First-principles data

crystal & space group & theory & mean linear thermal expansion coefficient at 300 K [10⁻⁶/K] & mean Grüneisen parameter at 300 K & heat capacity at constant pressure at 300 K [J/(mol K)] & entropy at 298.15 K [J/(mol K)] & lab value \\
\hline
ZnTe & F-43m, no. 216 & PET-OMAD-S (machine-learned potential) & 8.342 & 0.863 & 48.36 & 81.60 & linear thermal expansion coefficient 8.2 10⁻⁶/K (300 K), Grüneisen parameter 0.07 (zincblende, low-temperature limit, from thermal expansion), heat capacity 49.7 J/(mol K) (zincblende, 298 K), standard entropy 77.8 J/(mol K) (zincblende, 298 K) \\